Simulation summary

Ti3Te3S (P2_1/m, monoclinic) | r2SCAN | states at the Fermi level: 0.44 per eV per atom
TaIrGa (P-62m) | r2SCAN | states at the Fermi level: 0.35 per eV per atom
ZrTi2Ge (Cmcm, orthorhombic) | r2SCAN | states at the Fermi level: 0.92 per eV per atom
ScHf2TaCo8 (R3m, rhombohedral) | r2SCAN | states at the Fermi level: 0.52 per eV per atom
ZrPTe (P4/nmm, tetragonal) | r2SCAN+rVV10 | states at the Fermi level: 0.23 per eV per atom
Sc2ZrN2 (Immm, orthorhombic) | r2SCAN | states at the Fermi level: 0.51 per eV per atom
Sc3InGa2 (P4/mmm) | r2SCAN | states at the Fermi level: 0.56 per eV per atom
Tl4N2Br5 (C2/m, monoclinic) | r2SCAN+rVV10 | states at the Fermi level: 0.29 per eV per atom
Rh3Pt4 (Immm, orthorhombic) | r2SCAN | states at the Fermi level: 1.54 per eV per atom
PdAu8Sn2 (Immm, orthorhombic) | r2SCAN | states at the Fermi level: 0.34 per eV per atom
La3Co2Zn9 (Immm, orthorhombic) | r2SCAN | states at the Fermi level: 0.64 per eV per atom
Ba10SrCa6 (C2/m, monoclinic) | r2SCAN | states at the Fermi level: 0.98 per eV per atom
Ca2GaGeAs (P21/m) | r2SCAN+rVV10 | states at the Fermi level: 0.022 per eV per atom
PrOs2Si2 (I4/mmm) | r2SCAN | states at the Fermi level: 0.46 per eV per atom
rhombohedral PrMn7O12 | r2SCAN+U | states at the Fermi level: 0.11 per eV per atom
1T-manganese diselenide | r2SCAN+rVV10 | states at the Fermi level: 0.28 per eV per atom